Computed values

monoclinic K3Ag2 (C2/c) was studied in r2SCAN+rVV10, where its a-axis plasma energy ħω_p equals 2.67 eV, its plasma energy along the b direction equals 2.34 eV, its c-axis plasma energy ħω_p equals 2.38 eV and its largest principal value of the plasma frequency tensor equals 2.72 eV.
Within r2SCAN+U+rVV10, orthorhombic ordered TiI0.5Br0.5Cl (Pmn2_1) is found to have an effective mass of electrons of 7.30 m₀.
monoclinic Pd(NO3)2 (P2_1/c) was studied in r2SCAN and r2SCAN+rVV10, where its electronic contribution to the dielectric constant equals 3.79, its ionic permittivity equals 1.17, its real part of the refractive index equals 1.95, its birefringence δ equals 0.319, its normal-incidence reflectance below the band gap equals 0.103 and its electronic contribution to the polarizability equals 12.1 Å³ per formula unit.
Within r2SCAN+U, monoclinic NiSnSbO6 (C2/c) is found to have a Sb 5s electron count per atom (filled states) of 0.7, an occupied Sb 5s band centre relative to the VBM of -8.06 eV, a Sb 5p electron count per atom (filled states) of 1.0, an occupied Sb 5p band centre relative to the VBM of -4.56 eV, an O 2p electron count per atom (filled states) of 5.0 and an occupied O 2p band centre relative to the VBM of -2.65 eV.
Within HSE, Au4Ge (I4/m) is found to have a bulk modulus B of 128 GPa.
Within HSE, trigonal Ca9As2S6 (P-31m) is found to have a calculated direct band gap of 1.54 eV and a calculated band gap including spin-orbit coupling of 1.06 eV.
Within r2SCAN+D3(BJ), YZn2SbO6 (R3) is found to have a cell volume per atom of 12 A^3/atom.
LaCo2B2 (I4/mmm) (at 3 GPa) was studied in LDA, where its DOS within ~0.2 eV of E_F equals 0.415 states/eV per atom.
Within r2SCAN with HSE06 band edges, ZrO2 with a WSi3 metal gate (remark: a learned potential made the glass; doubtful) is found to have a p-type Schottky barrier height of 3.971 eV.
Within r²SCAN, a random substitutional alloy of Fe0.25Y0.75Pd3 (Pm-3m) is found to have an average sphere-integrated spin moment magnitude per Fe atom of 3.65 Bohr magnetons and an average sphere-integrated spin moment magnitude per Pd atom of 0.07 Bohr magnetons.
trigonal AcScUO6 (P-31c) was studied in r²SCAN, where its calculated direct band gap equals 2.38 eV and its calculated band gap including spin-orbit coupling equals 2.15 eV.
Within r²SCAN, tetragonal MnAg3S4 (I-42m) is found to have a S-wave velocity of the polycrystalline material of 1.355 km s⁻¹ and an elastic Debye temperature θ_D of 164.6 K.
Within r²SCAN, BaPd12B6 (R-3m) is found to have a real part of the relative permittivity at 633 nm of -1.2 and an imaginary permittivity ε″ at 633 nm of 18.
Within r2SCAN shifted to the HSE06 gap, triclinic Ba4Pb2Zn4B14O31 (P1) is found to have a n (λ = 589 nm, E at 35° to c) of 1.71, a n (λ = 589 nm, E at 28° to a) of 1.77 and a n (λ = 589 nm, E at 21° to b) of 1.79.
monoclinic Hf2IrGa (P2_1/m) was studied in r²SCAN, where its DOS at the Fermi level equals 0.37 per eV per atom.
trigonal Mn2AsO6 (P321) was studied in r2SCAN+U, where its average Bader charge of Mn equals 1.98 e, its average Bader charge of As equals 2.90 e and its average Bader charge of O equals -1.14 e.
Within MS-B86bl, monoclinic Hf2ZrIr6Pt3 (C2/m) (+1.5% (001) biaxial strain) is found to have a DOS within ~0.4 eV of E_F of 0.500 states/eV per atom, an E(ε) − E(0) of 13.05 meV/atom and a mean in-plane stress σ_∥ (positive = tensile) of 8.853 GPa.
AsS5F (P1) was studied in r2SCAN+rVV10, where its effective mass of electrons equals 0.73 m₀.
Within r²SCAN, orthorhombic TlCuPu2S4 (Cmcm) is found to have a thallium electric field gradient (V_zz) of 5.48 ×10²¹ V/m², a Tl quadrupolar asymmetry parameter η_Q of 0.30, a copper electric field gradient (V_zz) of -1.64 ×10²¹ V/m², a Cu quadrupolar asymmetry parameter η_Q of 0.70, a Cu quadrupolar coupling constant C_Q (absolute value) of 8.73 MHz and a highest Cu NQR frequency of 4.71 MHz.
Within r2SCAN+rVV10, orthorhombic AcThTe6 (Amm2) is found to have a cell volume per atom of 33 A^3/atom.
Within LDA, CaLaGaGe (Amm2) (remark: doubtful: it includes the strain energy of another functional's geometry) is found to have a formation energy per atom of -0.7 eV atom⁻¹.
amorphous SiN (atomic ratio Si:N = 74:26, density 2.586 g/cm³) was studied in r2SCAN+rVV10 (remark: a learned potential made the glass), where its tensile modulus equals 152.728 GPa, its average coordination number equals 3.737, its average bond distance equals 2.099 Å, its formation energy equals -0.276 eV atom⁻¹ and its mean normal stress (positive in compression) equals 0.411 GPa.
LaPdCuGe2 (I-4m2) was studied in r²SCAN, where its Cu quadrupolar coupling constant C_Q (absolute value) equals 0.351 MHz, its highest Cu NQR frequency equals 0.175 MHz, its germanium electric field gradient (V_zz) equals 7.00 ×10²¹ V/m², its Ge quadrupolar asymmetry parameter η_Q equals 0.14, its Ge quadrupolar coupling constant C_Q (absolute value) equals 33.2 MHz and its highest Ge NQR frequency equals 5.52 MHz.
tetragonal FeGa3 (P4_2/mnm) was studied in r2SCAN + SOC (remark: The undoped crystal's own electrons and holes change the coefficient by 10 μV/K or more up to 10¹⁹ per cm³ at 600 K and up to 10²⁰ at 900 K, and the second set's often at heavier doping and lower temperature too. Those values, of which some even have their sign reversed, hang on the gap, and on giving electrons and holes the same relaxation time. HSE06 gives these bands a gap of 0.94 eV), where its thermopower S (undoped, a direction, 300 K) equals -265 μV/K, its thermopower S (undoped, a direction, 600 K) equals -35 μV/K, its thermopower S (undoped, a direction, 900 K) equals -46 μV/K, its intrinsic Seebeck coefficient along the c axis at 300 K equals 75 μV/K, its intrinsic Seebeck coefficient along the c axis at 600 K equals 36 μV/K and its intrinsic Seebeck coefficient along the c axis at 900 K equals -52 μV/K.
Within GGA-PBEsol, β-CdP2 is found to have a formation energy per atom of -0.1 eV atom⁻¹.
Within r²SCAN, hexagonal CaMoB4 (P6/mmm) is found to have a plasma energy of 4.63 eV, a v_F,rms of 6.49 ×10⁵ m/s, a ρ_0 × λ of 15.2 ×10⁻¹⁶ Ω m², a lowest plasma frequency ω_p of 2.58 eV, a maximum plasma frequency of 5.37 eV and a ρλ along the most favorable axis of 11.5 ×10⁻¹⁶ Ω m².
Within r²SCAN, the (100) surface of RbAu (Pm-3m) (ending in half a plane of Au over Rb) is found to have a surface energy γ of 0.3 J/m².
trigonal In5AlP4As2 (P3m1) (+0.8% (0001) biaxial strain) was studied in r²SCAN, where its softest optical mode frequency at q = 0 (negative if unstable) equals 33.43 cm-1.
Within r2SCAN+rVV10 with HSE06 band edges, v_Cd in rhombohedral ordered Cd0.8Zn0.2Se (R3m) (position 3a, x/a = 0, y/b = 0, z/c = 0.2) is found to have an ε(−1/−2) − E_v of 0.93 eV and an E_c − ε(−1/−2) of 0.64 eV.
Within r²SCAN, tetragonal AgCuAl4 (P4/mmm) (remark: without LO-TO splitting) is found to have an ω_max(Γ) of 317 cm-1.
Within r²SCAN, face-centered cubic Pa is found to have an unscreened Drude plasma frequency ħω_p of 8.68 eV, a lowest-energy plasmon of 13.51 eV, a −ε_1/ε_2 at 633 nm of 0.45, a solar absorptance at zero transmittance of 25 %, a VLT (10 nm film) of 9 % and an average interband dielectric loss factor ε″ over the 800–2500 nm band of 52.
tetragonal AlInAs2(001) [zincblende (100)] grown on hexagonal YCuO2(11-20) was studied in r2SCAN+rVV10 with HSE06 band edges, where its valence-band offset (AlInAs2 minus YCuO2) equals 1.53 eV and its conduction-band offset (AlInAs2 minus YCuO2) equals -1.00 eV.